Computed values

Calculations on Cs₂AgNpI₆ in P-3m1 with r2SCAN+U yield an iodine electric field gradient (Vzz) of -10.8 ×10²¹ V/m², an I quadrupolar asymmetry parameter ηQ of 0.95, a magnitude of the I quadrupole coupling constant of 179 MHz and a position of the highest-frequency peak in the iodine NQR spectrum of 47.8 MHz.